First-principles data

compound; space group; method; remark; magnetic moment per formula unit [μB]
Al₆Ca₂O₁₁; #12; r2SCAN; -; 0.00
AlFe₂RuC; #123; PBEsol; another spin order may be lower; 2.79
CdHgSeS; #160; r2SCAN; -; 0.00
TiCsTeSe; #25; PBE; another spin order may be lower; 1.00
Pd₂IrV₃; #51; PBE; -; 0.1
MnNiSm₂O₆; #14; r2SCAN; 4f moments left out; 5.0
Mo₂AgLuO₈; #82; r2SCANh; -; 0.00
CsMgAlF6; Imma; r2SCAN+rVV10; -; 0.00
yavapaiite-type BaMoP₂O₈; -; r2SCAN; -; 0.00
CsC₈Te; #2; r2SCAN; -; 0.00